First-principles data

Ca4 Mg1 Ni3 O24 Si8 in C2, no. 5 was studied in r²SCAN+U and HSE06, where its elastic constant (C44) equals 76.6 GPa, its elastic constant (C55) equals 55.9 GPa, its elastic constant (C66) equals 75.2 GPa, its elastic constant (C15) equals 20.9 GPa, its elastic constant (C25) equals 12.8 GPa and its elastic constant (C35) equals 23.7 GPa.
Within r²SCAN+rVV10, F1 Rb3 S2 in P6_3/m, no. 176 is found to have a density of 3.26 g/cm³, an energy above competing phases of 11 meV/atom and a cohesive energy of 3.29 eV/atom.
Within DFT-HSE06, the random-alloy phase of CuGa0.5B0.5Se2 in I-42d, no. 122 is found to have a calculated band gap with spin-orbit coupling of 1.96 eV.
Within r²SCAN+rVV10, the AuZn(110) [Pm-3m]/PdCu3(110) [Pm-3m] interface, coincidence cell 3 is found to have a work of separation of 2.87 J/m², a shortest distance across of 2.46 Å and a contact potential of 0.545 eV.